First-principles data

formula & symmetry & case & functional & remark & result \\
\hline
CoIr(001) surface & I4$_{1}$/amd & 7.4-Å-thick slab & r²SCAN & doubtful: it includes the strain energy of another functional's geometry & γ$_{surf}$ 2.78 J/m2 \\
Y2Ir3Pd2B4 & Fmmm & - & r²SCAN & - & bulk modulus K 201 GPa \\
AgPF$_{6}$ & Fm-3m & - & G0W0@r2SCAN & - & calculated E$_{g}$^G₀W₀ 8.18 eV \\
LiSr2(CN2)Br3 & Fd-3m & O on N's site, in the growth that favours it most & r2SCAN with HSE06 band edges & further charges may be stable & ΔH$_{f}$ (E$_{F}$ = E$_{VBM}$ + E$_{g}$/2) 1.45 eV \\
wurtzite BeS & P63mc & - & r²SCAN & signs depend on the cell's orientation & second-order nonlinear coefficient d$_{33}$ 3.80 pm/V; second-order nonlinear coefficient d$_{31}$ -1.12 pm/V \\
CaP2N4 & Cc & - & r²SCAN & without LO-TO splitting & highest optical phonon frequency at Γ 1232 cm⁻¹ \\
Ga$_{2}$ZnCa & R-3m & - & r²SCAN & - & formation enthalpy -0.37 eV atom⁻¹ \\
Sm$_{6}$O$_{6}$TeS$_{2}$ & P-31m & - & GGA-PBEsol & - & calculated band-gap energy 0.00 eV \\
WSi$_{15}$C$_{16}$ & I-43m & - & r²SCAN & - & modulus of rigidity (G) 179 GPa; modulus of elasticity in tension 424 GPa \\
Al$_{6}$IrSr & P4/mmm & - & r²SCAN & - & ε′(633 nm) -2.9; imaginary part of the dielectric constant at a wavelength of 633 nm 12 \\
K2Y2NpO6 & C2/m & - & HSE06 & - & calculated band-gap energy 3.61 eV \\
Zn2AuSbO6 & P2/m & - & r2SCAN+rVV10 & - & calculated min. direct gap 1.23 eV \\
V$_{2}$FeSe$_{4}$ & Cm & - & r²SCAN & - & r.m.s. amplitude of vibration of iron parallel to the a axis at 298 K 0.101 Å; √⟨u_b²⟩ of Fe at 298 K 0.107 Å; √⟨u_c²⟩ of Fe at 298 K 0.106 Å; r.m.s. amplitude of vibration of vanadium parallel to the a axis at 298 K 0.082 Å; √⟨u_b²⟩ of V at 298 K 0.089 Å; √⟨u_c²⟩ of V at 298 K 0.087 Å \\
Sc$_{3}$InN (100) grown on BaNbO$_{3}$ (100) & - & - & r2SCAN+rVV10 & - & interface separation energy 2.44 J/m2; shortest interatomic distance across the interface 2.14 Å; work function of the film minus that of the substrate 1.01 eV \\
Cu$_{2}$NbV$_{3}$P$_{6}$O$_{24}$ & P1 & - & r2SCAN+U & - & saturation magnetization 0.10 T \\
C$_{14}$H$_{7}$N$_{4}$O$_{12}$Rb & P-1 & - & r2SCAN+rVV10 & - & second-order elastic constant C$_{24}$ 2.0 GPa; second-order elastic constant C$_{25}$ -2.3 GPa; second-order elastic constant C$_{26}$ -4.3 GPa; second-order elastic constant C$_{34}$ -0.6 GPa; second-order elastic constant C$_{35}$ -1.4 GPa; second-order elastic constant C$_{36}$ 1.2 GPa \\